Calculated properties

At the r²SCAN+U level, Ca2Cr2O7 in C2/m, No. 12 shows a magnitude of the Cr quadrupole coupling constant of 12.3 MHz and a highest ν_NQR(Cr) of 6.65 MHz.
At the r²SCAN+rVV10 level, C14H16Cl2N2O6 in P-1, No. 2 shows a magnitude of the Cl quadrupole coupling constant of 72.6 MHz and a highest ν_NQR(Cl) of 36.4 MHz.
At the r²SCAN+U level, BiMnCr2O8 in Cmmm shows a magnitude of the Mn quadrupole coupling constant of 8.84 MHz, a highest ν_NQR(Mn) of 2.59 MHz, an electric field gradient (EFG) Vzz at chromium nuclei of -2.82 ×10²¹ V/m², a chromium electric field gradient (EFG) asymmetry parameter of 0.01, a magnitude of the Cr quadrupole coupling constant of 10.2 MHz and a highest ν_NQR(Cr) of 5.12 MHz.
According to r2SCAN, Y3RuCu in Pmmn, No. 59 has a magnitude of the Cu quadrupole coupling constant of 21.0 MHz and a highest ν_NQR(Cu) of 10.5 MHz.
According to r2SCAN, NiAs-type NiBi has a magnitude of the Bi quadrupole coupling constant of 161 MHz and a highest ν_NQR(Bi) of 26.8 MHz.
At the r²SCAN+U level, RbCaNpCl6 in P-31c, No. 163 shows a magnitude of the Ca quadrupole coupling constant of 0.429 MHz, a highest ν_NQR(Ca) of 0.092 MHz, an electric field gradient (EFG) Vzz at chlorine nuclei of -2.80 ×10²¹ V/m², a chlorine electric field gradient (EFG) asymmetry parameter of 0.61, a magnitude of the Cl quadrupole coupling constant of 5.53 MHz and a highest ν_NQR(Cl) of 2.93 MHz.
At the r²SCAN+rVV10 level, BaSbI in Cmcm, No. 63 shows a magnitude of the Sb quadrupole coupling constant of 707 MHz, a highest ν_NQR(Sb) of 212 MHz, an electric field gradient (EFG) Vzz at iodine nuclei of -6.69 ×10²¹ V/m², an iodine electric field gradient (EFG) asymmetry parameter of 0.17, a magnitude of the I quadrupole coupling constant of 111 MHz and a highest ν_NQR(I) of 33.2 MHz.
According to r2SCAN, LiCuF5 in C2/c, No. 15 has a magnitude of the Cu quadrupole coupling constant of 42.3 MHz and a highest ν_NQR(Cu) of 21.2 MHz.
At the r2SCAN level, La2MnPd3Sn4 in P-4m2, No. 115 shows a magnitude of the Mn quadrupole coupling constant of 8.05 MHz and a highest ν_NQR(Mn) of 2.42 MHz.
According to r2SCAN, RbCoTiS3 in P2_1/m, No. 11 has a magnitude of the Co quadrupole coupling constant of 22.8 MHz, a highest ν_NQR(Co) of 4.62 MHz, an electric field gradient (EFG) Vzz at titanium nuclei of -1.97 ×10²¹ V/m², a titanium electric field gradient (EFG) asymmetry parameter of 0.21, a magnitude of the Ti quadrupole coupling constant of 11.7 MHz and a highest ν_NQR(Ti) of 2.51 MHz.
According to r2SCAN, K3Na2BiF9 in P-3m1 has a magnitude of the Bi quadrupole coupling constant of 68.9 MHz and a highest ν_NQR(Bi) of 11.5 MHz.
According to r2SCAN, Rh3Ga2Al2 in R-3m, No. 166 has a magnitude of the Al quadrupole coupling constant of 7.16 MHz and a highest ν_NQR(Al) of 2.15 MHz.
At the r²SCAN+rVV10 level, Cs2PdI2Br2 in Pmm2, No. 25 shows a magnitude of the Br quadrupole coupling constant of 250 MHz and a highest ν_NQR(Br) of 126 MHz.
At the r2SCAN level, Sc2NiZn3 in R-3m, No. 166 shows a magnitude of the Ni quadrupole coupling constant of 1.93 MHz, a highest ν_NQR(Ni) of 0.963 MHz, an electric field gradient (EFG) Vzz at zinc nuclei of -2.41 ×10²¹ V/m², a zinc electric field gradient (EFG) asymmetry parameter of 0.56, a magnitude of the Zn quadrupole coupling constant of 7.10 MHz and a highest ν_NQR(Zn) of 2.02 MHz.
According to r2SCAN, η-Zr3Zn3O has a magnitude of the O quadrupole coupling constant of 0.398 MHz and a highest ν_NQR(O) of 0.119 MHz.
According to r²SCAN+U, Cs2LiTiF6 in C2/m, No. 12 has a magnitude of the Li quadrupole coupling constant of 0.136 MHz, a highest ν_NQR(Li) of 0.072 MHz, an electric field gradient (EFG) Vzz at titanium nuclei of 9.77 ×10²¹ V/m², a titanium electric field gradient (EFG) asymmetry parameter of 0.36, a magnitude of the Ti quadrupole coupling constant of 58.4 MHz and a highest ν_NQR(Ti) of 12.3 MHz.
According to r²SCAN+rVV10, Y6BiSb2Se3 in C2/m, No. 12 has a magnitude of the Sb quadrupole coupling constant of 31.1 MHz and a highest ν_NQR(Sb) of 9.34 MHz.
According to r2SCAN, Au2InAl in R-3m, No. 166 has a magnitude of the Al quadrupole coupling constant of 6.42 MHz and a highest ν_NQR(Al) of 1.93 MHz.
At the r²SCAN+U level, LiCrSnCl6 in P-31c, No. 163 shows a magnitude of the Cl quadrupole coupling constant of 25.2 MHz and a highest ν_NQR(Cl) of 13.3 MHz.
At the r²SCAN+rVV10 level, EuMg2Bi2 in P-3m1, No. 164 shows a magnitude of the Mg quadrupole coupling constant of 0.234 MHz, a highest ν_NQR(Mg) of 0.070 MHz, an electric field gradient (EFG) Vzz at bismuth nuclei of 2.78 ×10²¹ V/m², a bismuth electric field gradient (EFG) asymmetry parameter of 0.00, a magnitude of the Bi quadrupole coupling constant of 28.4 MHz and a highest ν_NQR(Bi) of 4.73 MHz.
At the r²SCAN+rVV10 level, Cu2Ga2Te3Se in C2, No. 5 shows a magnitude of the Ga quadrupole coupling constant of 2.80 MHz, a highest ν_NQR(Ga) of 1.57 MHz, an electric field gradient (EFG) Vzz at selenium nuclei of -16.2 ×10²¹ V/m² and a selenium electric field gradient (EFG) asymmetry parameter of 0.80.
At the r²SCAN+rVV10 level, C8HKN4O2 in P2_1/c, No. 14 shows a magnitude of the H quadrupole coupling constant of 0.228 MHz and a highest ν_NQR(H) of 0.178 MHz.
According to r2SCAN, LaRuAl11 in C2/m, No. 12 has a magnitude of the Ru quadrupole coupling constant of 9.89 MHz and a highest ν_NQR(Ru) of 2.75 MHz.
At the r2SCAN level, Au8In2Al in C2/m, No. 12 shows a magnitude of the Al quadrupole coupling constant of 2.77 MHz and a highest ν_NQR(Al) of 0.738 MHz.
According to r²SCAN+rVV10, BaMnSe2 in P2_1/c, No. 14 has a magnitude of the Mn quadrupole coupling constant of 15.9 MHz and a highest ν_NQR(Mn) of 4.25 MHz.
At the r2SCAN level, Hf3Ni2RhGa3 in P-62m, No. 189 shows a magnitude of the Ni quadrupole coupling constant of 22.6 MHz, a highest ν_NQR(Ni) of 11.3 MHz, an electric field gradient (EFG) Vzz at rhodium nuclei of 10.9 ×10²¹ V/m², a rhodium electric field gradient (EFG) asymmetry parameter of 0.00, an electric field gradient (EFG) Vzz at gallium nuclei of 3.61 ×10²¹ V/m² and a gallium electric field gradient (EFG) asymmetry parameter of 0.05.
At the r2SCAN level, MgMnPt4Ga2 in C2/m, No. 12 shows a magnitude of the Mn quadrupole coupling constant of 6.75 MHz, a highest ν_NQR(Mn) of 2.00 MHz, an electric field gradient (EFG) Vzz at gallium nuclei of 0.76 ×10²¹ V/m², a gallium electric field gradient (EFG) asymmetry parameter of 0.06, a magnitude of the Ga quadrupole coupling constant of 3.15 MHz and a highest ν_NQR(Ga) of 1.58 MHz.
At the r2SCAN level, TiPd6Cu in P4/mmm, No. 123 shows a magnitude of the Cu quadrupole coupling constant of 1.24 MHz and a highest ν_NQR(Cu) of 0.622 MHz.
According to r²SCAN+rVV10, C8H24AsInSi2 in P-1, No. 2 has a magnitude of the As quadrupole coupling constant of 39.1 MHz and a highest ν_NQR(As) of 22.4 MHz.
At the r2SCAN level, La2RuRhB2N2 in P-4m2, No. 115 shows a magnitude of the Ru quadrupole coupling constant of 140 MHz, a highest ν_NQR(Ru) of 42.0 MHz, an electric field gradient (EFG) Vzz at rhodium nuclei of 15.5 ×10²¹ V/m², a rhodium electric field gradient (EFG) asymmetry parameter of 0.00, an electric field gradient (EFG) Vzz at boron nuclei of -1.45 ×10²¹ V/m² and a boron electric field gradient (EFG) asymmetry parameter of 0.24.
At the r2SCAN level, Ta2Ni9Al in P4/mmm, No. 123 shows a magnitude of the Al quadrupole coupling constant of 0.236 MHz and a highest ν_NQR(Al) of 0.071 MHz.
At the r2SCAN level, Ti2TaNi9 in P4/mmm shows a magnitude of the Ta quadrupole coupling constant of 234 MHz and a highest ν_NQR(Ta) of 50.2 MHz.